Calculated properties

| Compound | Symmetry | Functional | Result |
|---|---|---|---|
| Zn$_{3}$AgY$_{2}$ | Fmmm | r²SCAN | closest Zn–Zn contact distance 2.54 angstrom; shortest Ag–Zn bond length 2.64 angstrom; shortest Y–Zn bond length 3.10 angstrom; shortest Y–Ag bond length 3.13 angstrom |
| IrSrBa$_{2}$ | Cmcm | r²SCAN+rVV10 | shortest Sr–Ir bond length 3.02 angstrom; shortest Ba–Ir bond length 3.20 angstrom |
| W$_{4}$Nb | C2/m | r²SCAN | closest W–W contact distance 2.73 angstrom; closest Nb–Nb contact distance 2.76 angstrom |
| Sn$_{4}$Sb$_{2}$TeSe | Fmm2 | r²SCAN+rVV10 | shortest Sn–Se bond length 2.81 angstrom; shortest Sn–Sb bond length 3.04 angstrom; shortest Sn–Te bond length 3.05 angstrom |
| Cr$_{3}$Zn$_{3}$O$_{8}$ | R$\bar{3}$m | r²SCAN+U | shortest Cr–O bond length 1.96 angstrom; shortest Zn–O bond length 1.96 angstrom |
| Se2F | P1 | r²SCAN+rVV10 | shortest Se–F bond length 1.95 angstrom; closest Se–Se contact distance 2.31 angstrom |
| NaPbInCl6 | P-31c | r²SCAN+rVV10 | shortest In–Cl bond length 2.53 angstrom; shortest Na–Cl bond length 2.73 angstrom; shortest Pb–Cl bond length 2.89 angstrom |
| Sn$_{2}$GaLa$_{3}$ | Pnma | r²SCAN | shortest Ga–Sn bond length 2.80 angstrom; shortest La–Ga bond length 3.13 angstrom; shortest La–Sn bond length 3.27 angstrom |
| BiCe2Cs3Se6 | #12 | r²SCAN+rVV10 | shortest Bi–Se bond length 2.98 angstrom; shortest Ce–Se bond length 3.00 angstrom; shortest Cs–Se bond length 3.59 angstrom |
| AlNiY | P$\bar{6}$2m | r²SCAN | shortest Ni–Al bond length 2.51 angstrom; shortest Y–Ni bond length 2.84 angstrom |
| SnRh$_{4}$Mg$_{2}$Ge | P4/mmm | r²SCAN | shortest Mg–Rh bond length 2.63 angstrom; shortest Rh–Ge bond length 2.63 angstrom; shortest Rh–Sn bond length 2.71 angstrom |
| CuRuLa$_{4}$ | C2/c | r²SCAN | shortest La–Ru bond length 2.78 angstrom; shortest La–Cu bond length 3.12 angstrom |